Crystal, Space group, Case, Theory, Remark, Result, expt.
LaBiSe, P4/nmm, -, r2SCAN meta-GGA, -, bulk modulus K 62 GPa, -
Ru5Ir2Si2Ge2, P3m1, -, PET-OMat-S (machine-learned potential), without LO-TO splitting, highest-frequency Γ mode without LO–TO splitting 350 1/cm, -
Ti3Ru2Rh, P4/mmm, -, optB88-vdW, -, theoretical VBM–CBM gap 0.00 eV, -
Mg2Au5Al, Pbam, -, r2SCAN meta-GGA, -, Im ε_inter at ħω = 0.5 eV 98; Im ε_inter at ħω = 0.75 eV 51; Im ε_inter at ħω = 1 eV 40; Im ε_inter at ħω = 1.25 eV 32; Im ε_inter at ħω = 1.5 eV 24; Im ε_inter at ħω = 2 eV 15, -
Hf3PtS4Te4, P2/m, -, HSE06+D3(BJ), -, theoretical VBM–CBM gap 0.00 eV, -
Cu6OF11, P1, -, r2SCAN meta-GGA, -, depth of the other spin channel's band edge below the valence band maximum 0.08 eV; spin splitting between the conduction band edges 0.68 eV, -
Bi, P6/mmm, (0001) surface, r2SCAN meta-GGA, -, workfunction 3.92 eV, "Bi (A7, R-3m): work function = 4.28 eV (thermionic)"
CaZrGeO5, P-1, Tm_Ca defect, r2SCAN with HSE06 band edges, further charges may be stable; 4f levels left out, ε(1-/1+) − E_v 4.74 eV; E_c − ε(1-/1+) 0.93 eV, -
Pd8Zn2P, P4/mmm, -, r2SCAN meta-GGA, -, (ρλ)_max (worst transport axis) 13.7 ×10⁻¹⁶ Ω m², -
Mg3Au2Sn, P4/mmm, -, r2SCAN meta-GGA, -, "ħω_p (intraband, unscreened) 8.49 eV; unscreened plasma energy (minimum over polarisation directions) 7.19 eV; position of the lowest plasmon resonance 10.24 eV; localized surface plasmon resonance quality factor −ε_1/ε_2 at 633 nm 2.3; solar absorptance at zero transmittance 15 %; daylight transmission at 10 nm thickness 25 %", -
Y3AuZn3, Imm2, -, r2SCAN meta-GGA, -, nearest-neighbour Au–Zn distance 2.57 angstrom; d_NN(Zn–Zn) 2.57 angstrom; nearest-neighbour Y–Zn distance 3.00 angstrom; nearest-neighbour Y–Au distance 3.03 angstrom, -
CsRb2Au3P2, R-3m, -, r2SCAN+rVV10, -, magnitude of the Rb quadrupole coupling constant 2.15 MHz; highest-frequency Rb NQR line 1.07 MHz; main component V_zz of the EFG tensor at P -1.27 ×10²¹ V/m²; quadrupole asymmetry parameter for phosphorus 0.00, -
Ba2BiNbO6, C2/m, -, r2SCAN meta-GGA, doubtful, directional harmonic mean hole mass ⟨1/m_h*⟩⁻¹ 0.390 m0, -
Sc5SiS4, I4/m, -, r2SCAN meta-GGA, -, "v_F,rms 0.62 ×10⁶ m/s; ħω_ln 23 meV; ħω̄_2 26 meV; EPC constant λ × second moment of the phonon energy ⟨ω²⟩ 250 meV²; phonon energy at 50% of the integrated e-ph coupling strength λ 22 meV; maximum phonon energy 49 meV", -
Cs2CuRuCl6, P-3m1, -, r2SCAN+rVV10, -, number of 5p electrons per cesium atom in filled states 6.0; normalized first moment of the occupied Cs 5p projected density of states about E_F -7.98 eV; number of 3d electrons per copper atom in filled states 9.7; normalized first moment of the occupied Cu 3d projected density of states about E_F -1.14 eV; number of 4d electrons per ruthenium atom in filled states 6.7; normalized first moment of the occupied Ru 4d projected density of states about E_F -2.54 eV, -
holmium thiophosphate, I41/acd, -, r2SCAN meta-GGA, -, maximum phonon frequency 605 1/cm; maximum longitudinal phonon frequency at the Gamma point 605 1/cm; mean phonon frequency 251 1/cm; Debye temperature Θ_D based on the mean phonon frequency ⟨ω⟩ 481 K; largest phonon band gap 122 1/cm; zero-point energy 46.6 meV atom⁻¹, -
BaPd2In2, P4/nmm, -, r2SCAN meta-GGA, -, Im ε_inter at ħω = 0.5 eV 68; Im ε_inter at ħω = 0.75 eV 43; Im ε_inter at ħω = 1 eV 36; Im ε_inter at ħω = 1.25 eV 28; Im ε_inter at ħω = 1.5 eV 22; Im ε_inter at ħω = 2 eV 11, -
Sr2PdPt3Ga4, P-4m2, -, r2SCAN meta-GGA, -, density of states at the Fermi level with spin-orbit coupling 0.44 per eV per atom, -
Cd4ZnS5, R3m, S_i defect, r2SCAN with HSE06 band edges, -, zero-phonon line for electron capture in charge state +1 1.61 eV; structural relaxation energy after a defect of charge +1 captures an electron 0.37 eV; mean energy of the phonons coupled to electron capture by a center of charge +1 40 meV; classical activation energy for non-radiative electron capture by a centre of charge +1 1.02 eV; photoluminescence peak energy for radiative recombination of a conduction-band electron with the defect in charge state +1 1.23 eV; luminescence band width at 300 K for capture of an electron by the defect with charge +1 0.36 eV, -
LuFeCo, Imma, -, r2SCAN meta-GGA, -, average vacancy-set energy 2.37 eV, -
Rb2NaAgSe2, Ibam, -, r2SCAN with spin–orbit coupling, -, valence-band spin splitting 0.00 meV; valence-band spin-splitting strength α_v 0.00 eV Å; spin splitting Δ_CB 0.00 meV; coefficient α of the linear-in-k spin splitting in the conduction band 0.00 eV Å, -
BaGe(AsO4)2, C2/m, -, r2SCAN meta-GGA, -, electron effective mass m* 0.48 m0, -
VSnS3Se, Ima2, -2% (001) biaxial strain, PET-OMat-S (machine-learned potential), -, volume 22.5 Å3/atom, -
Ba2In2Bi2Sb, C2/m, -, r2SCAN+rVV10, -, theoretical energy gap including spin-orbit interaction 0.00 eV, -
A-type yttrium sesquioxide, P-3m1, La_Y defect, r2SCAN with HSE06 band edges, -, ε(1-/0) − E_v 5.47 eV; E_c − ε(1-/0) 0.27 eV; ε(2-/1-) − E_v 5.52 eV; E_c − ε(2-/1-) 0.22 eV, -
"I-42d MgGeP2 (101)/I-42d AgGaSe2 (101) heterostructure, lattice match 3", -, -, HSE06 hybrid DFT, this method missed its lab check, conduction band step from AgGaSe2 to MgGeP2 0.58 eV, -
RbFe2F6, Pnma, -, r2SCAN+U, -, highest magnetic moment on any atom 4.06 Bohr magnetons; magnetization 0.00 T; E(lowest non-FM order) − E(FM) -34 meV per magnetic atom, -
wurtzite-stannite copper cadmium germanium sulfide, Pmn21, -, r2SCAN meta-GGA, -, "r2SCAN-BTE κ_l ∥ a at 300 K 4.91 W m-1 K-1; lattice thermal conductivity along the b axis at 300 K (BTE, r2SCAN) 3.88 W m-1 K-1; phonon thermal conductivity along the c axis at 300 K from r2SCAN Boltzmann transport calculations 4.77 W m-1 K-1; phonon mean free path at 50% cumulative lattice thermal conductivity at 300 K (BTE, r2SCAN) 147.5 nm; isotropic average of the lattice thermal conductivity tensor at 300 K without isotopic disorder (phonon Boltzmann equation, r2SCAN meta-GGA) 4.58 W m-1 K-1; r2SCAN BTE 4ph share of heat-carrying phonon scattering at T = 300 K 16.0 %", -
Sr3Nb5O15, P4/mbm, -, r2SCAN meta-GGA, -, enthalpy of formation -3.10 eV atom⁻¹, -
Cs2Sr2NpO6, C2/m, -, r2SCAN meta-GGA, -, VB1–VB2 splitting in the spin channel of the VBM 0.91 eV; absolute energy difference between the majority- and minority-spin VBMs 0.82 eV, -
Pm-3m CsPbCl3 (110)/R-3m SrCN2 (01-12) heterostructure, -, -, r2SCAN+rVV10 with HSE06 band edges, -, valence band step from SrCN2 to CsPbCl3 1.39 eV, -
BaSrSc2Se6, Cm, -, r2SCAN meta-GGA, -, "wavenumber of the lowest-lying optical phonon at the Brillouin zone centre (negative if imaginary) 55.46 1/cm; orientationally averaged electronic relative permittivity ε_r,∞ 6.516; orientationally averaged refractive index in the long-wavelength limit 2.553", -